First-principles data

| crystal | space group | functional | result |
|---|---|---|---|
| HfRu4Zn2Ge | P4/mmm | r2SCAN | energy above hull 89 meV/atom; cohesive energy 5.11 eV/atom; states at Fermi level 0.73 per eV per atom; unenhanced Sommerfeld coefficient 13.76 mJ/(mol K²); density 11.45 g/cm³; formation energy with spin-orbit coupling -0.318 eV/atom |
| MgNbNi₂ | P4/mmm | r2SCAN | energy above hull 75 meV/atom; cohesive energy 4.49 eV/atom; states at Fermi level 0.60 per eV per atom; unenhanced Sommerfeld coefficient 5.68 mJ/(mol K²); density 7.03 g/cm³ |
| Ti₅NbAl₂ | I4/mmm | r2SCAN | energy above hull 73 meV/atom; cohesive energy 4.85 eV/atom; states at Fermi level 0.70 per eV per atom; unenhanced Sommerfeld coefficient 13.20 mJ/(mol K²); density 4.74 g/cm³ |
| Ta4Mo3Rh | Pmmm | r2SCAN | energy above hull 10 meV/atom; cohesive energy 7.08 eV/atom; states at Fermi level 0.59 per eV per atom; unenhanced Sommerfeld coefficient 11.20 mJ/(mol K²); density 14.08 g/cm³; formation energy with spin-orbit coupling -0.317 eV/atom |
| Ba₃Zn₂In₉ | Immm | r2SCAN | energy above hull 80 meV/atom; cohesive energy 2.61 eV/atom; states at Fermi level 0.42 per eV per atom; unenhanced Sommerfeld coefficient 13.9 mJ/(mol K²); density 6.58 g/cm³ |
| Sr4RhCl3 | P2/c | r²SCAN+rVV10 | energy above hull 80 meV/atom; cohesive energy 3.84 eV/atom; states at Fermi level 0.19 per eV per atom; unenhanced Sommerfeld coefficient 3.68 mJ/(mol K²); density 3.81 g/cm³ |
| ScRhSn₄ | I4/mcm | r2SCAN | energy above hull 92 meV/atom; cohesive energy 4.11 eV/atom; states at Fermi level 0.36 per eV per atom; unenhanced Sommerfeld coefficient 5.10 mJ/(mol K²); density 7.59 g/cm³; formation energy with spin-orbit coupling -0.359 eV/atom |
| Hf₆CoIn₂ | P6̄2m | r2SCAN | energy above hull 0.0 meV/atom; cohesive energy 5.55 eV/atom; states at Fermi level 1.00 per eV per atom; unenhanced Sommerfeld coefficient 21.15 mJ/(mol K²); density 12.09 g/cm³; formation energy with spin-orbit coupling -0.253 eV/atom |